Simulation summary

r²SCAN gives monoclinic Li2SiAs2 [No. 15] a cell volume V (20 atoms) of 401.2 Å³.
r2SCAN+SOC predicts that hexagonal La2PdAs2 [No. 194] has a cell volume (10 atoms) of 253.8 Å³.